Calculated properties

hexagonal C₂SSnV₄ (P6̄m2, No. 187), 119Sn Mössbauer resonance by DFT-r2SCAN -> Sn Mössbauer isomer shift with respect to CaSnO₃ or SnO₂ 2.02 mm/s, nuclear quadrupole splitting of Sn 2.30 mm/s, electric field gradient (EFG) Vzz at tin nuclei -27.7 ×10²¹ V/m², asymmetry parameter η of the Sn EFG tensor 0.00
monoclinic O₉S₃Sr (P2₁, No. 4) by DFT-r2SCAN -> average Bader volume per Sr atom 17.8 Å3, average Bader volume per S atom 7.3 Å3, average Bader volume per O atom 16.6 Å3